Simulation summary

Calculations on GeBi4Te7 (P-3m1) with rev-vdW-DF2 yield a conventional cell volume (Z = 1) of 399.5 Å³.
Calculations on Sr₂ZnO₂Br₂ (C2/m) with MACE-MPA-0 (machine-learned potential) yield a cell volume (Z = 2) of 313.4 Å³.